Simulation summary

formula  symmetry  method  result
Mg2SrSb2  P-3m1  PBE  volume of the unit cell (Z = 1) 153.2 Å³
ordered Hf0.25Ti0.75O2  C2/m  GFN1-xTB (tight binding)  volume of the conventional unit cell 232.6 Å³; number of atoms in the cell 24; volume per atom 9.692 Å³